According to r2SCAN+U, LaCrO3 [Imma] has an effective mass of electrons of 1.00 m₀.

At the r2SCAN+rVV10 level, triclinic C₁₅H₁₀ClNO [#2] shows an effective mass of electrons of 5.80 m₀.

According to r2SCAN+rVV10, monoclinic C₄H₈Cl₂GeO₂ [#15] has an effective mass of electrons of 1.30 m₀.

According to DFT-LDA, α-Li₃N (+2.4% (0001) biaxial strain, out-of-plane dimension fixed) (remark: doubtful) has an effective mass of electrons of 0.32 m₀.